Task: estimate the r2SCAN meta-GGA result for ScAg3Hg4 (Im-3m, cubic).
Answer: volume of the unit cell 326.4 Å³ and number of atoms in the cell 16

Task: estimate the SevenNet-0 (machine-learned potential) result for Tb2O3 (P-3m1, trigonal).
Answer: volume of the unit cell (5 atoms) 70.09 Å³ and volume per atom 14.02 Å³

Task: estimate the PBE+D3(BJ) result for BiNbTe4 (P-6m2, hexagonal).
Answer: cell volume V 166.7 Å³ and number of formula units Z 1

Q: What does rVV10 give for SnCdSSe (P4/mmm, tetragonal)?
A: The unit cell volume (Z = 1) is 99.22 Å³.

Q: What does DFT (PBEsol) give for Mo3C (Immm, orthorhombic)?
A: The cell volume (Z = 2) is 104.5 Å³.

Q: What does DFT (PBEsol) give for CsRbSb2O6 (Fm-3m, cubic)?
A: The volume of the conventional unit cell is 546.9 Å³ and the number of formula units Z is 4.

Task: estimate the SevenNet-l3i5 (machine-learned potential) result for Y5P (R-3m).
Answer: volume of the unit cell (hexagonal axes) 539.7 Å³ and number of atoms in the cell 18

Q: What does DFT-LDA give for HfTe2 (P-3m1, trigonal)?
A: The volume of the conventional unit cell is 82.03 Å³ and the number of atoms in the cell is 3.

Task: estimate the r2SCAN meta-GGA result for SrAg2GeSe2S2 (C2, monoclinic).
Answer: unit cell volume (Z = 2) 387.0 Å³

Q: What does r²SCAN+rVV10 give for SrAs3 (C2/m, monoclinic)?
A: The cell volume (Z = 4) is 399.8 Å³.

Q: What does HSE06 hybrid DFT give for Y2MgS4 (Cmc21, orthorhombic)?
A: The unit-cell volume (Z = 4) is 603.1 Å³.

Q: What does r2SCAN meta-GGA give for ZnMoN2 (P63mc, hexagonal)?
A: The conventional cell volume is 83.60 Å³ and the number of formula units Z is 2.

Q: What does r2SCAN meta-GGA give for Ba6RhAg2Au (P21/c, monoclinic)?
A: The cell volume is 823.8 Å³ and the number of atoms in the cell is 20.

Task: estimate the DFT (PBE) result for GeS2 (Pmc21, orthorhombic).
Answer: unit cell volume (Z = 2) 171.9 Å³

Q: What does optB86b-vdW give for Ba2OBr2 (P-3m1, trigonal)?
A: The unit cell volume (Z = 1) is 156.2 Å³.

Task: estimate the HSE06 hybrid DFT result for La2AgAuIn2Ga4 (C2, monoclinic).
Answer: unit cell volume (20 atoms) 445.2 Å³

Task: estimate the r2SCAN meta-GGA result for ZnAlON (Pmc21, orthorhombic).
Answer: cell volume V (8 atoms) 88.24 Å³

Task: estimate the HSEsol result for bcc Cs.
Answer: conventional cell volume (2 atoms) 230.0 Å³

Q: What does GFN1-xTB (tight binding) give for CuPt7 (Fm-3m, cubic)?
A: The unit cell volume (Z = 4) is 536.8 Å³.

Task: estimate the DFT-LDA result for Ti2CSn (C2/m).
Answer: unit cell volume (Z = 2) 115.4 Å³

Q: What does SCAN give for cubic CsCaBr3?
A: The cell volume (Z = 1) is 185.2 Å³ and the volume per atom is 37.03 Å³.

Task: estimate the HSE06 hybrid DFT result for CsTaO3 (P21/c, monoclinic).
Answer: unit cell volume 771.2 Å³ and number of formula units Z 8

Q: What does r2SCAN meta-GGA give for Sc2Zr3N4 (P-3m1)?
A: The unit cell volume is 120.6 Å³ and the number of atoms in the cell is 9.

Q: What does rVV10 give for beta′-MoO3?
A: The volume of the conventional unit cell (Z = 8) is 427.3 Å³ and the volume per atom is 13.35 Å³.

Task: estimate the r2SCAN meta-GGA result for TaTiC2 (R3m, rhombohedral).
Answer: conventional cell volume (hexagonal axes) 162.5 Å³ and number of formula units Z 3

Q: What does r2SCAN meta-GGA give for NbV3C2 (Imma)?
A: The unit cell volume is 284.6 Å³, the number of formula units Z is 4 and the volume per atom is 11.86 Å³.

Q: What does DFT-LDA give for FeIr2Cd3 (P4/mmm, tetragonal) (remark: not the ground state)?
A: The unit cell volume is 93.37 Å³ and the number of atoms in the cell is 6.

Q: What does revTPSS give for TlAsS2 (P21/c, monoclinic)?
A: The cell volume (32 atoms) is 835.5 Å³.

Q: What does r2SCAN meta-GGA give for Al2BAs2Sb (Imm2)?
A: The unit-cell volume (12 atoms) is 256.6 Å³.

Q: What does r2SCAN meta-GGA give for Mg2CdS3 (Cmc21)?
A: The volume of the unit cell (24 atoms) is 562.6 Å³.

Q: What does MACE-MPA-0 (machine-learned potential) give for Ca2ScBiSn2O9 (Cmmm, orthorhombic)?
A: The unit cell volume (30 atoms) is 407.2 Å³.

Q: What does r²SCAN+D4 give for ZrAu2 (I4/mmm, tetragonal)?
A: The unit cell volume (Z = 2) is 111.7 Å³.